Computed values

compound & symmetry & theory & incompressibility [GPa] \\
\hline
LiSi & I41/a & r2SCAN+rVV10 & 56 \\